Fe3N (P6322) was studied in optB88-vdW, where its net moment per formula unit equals 5.61 μB.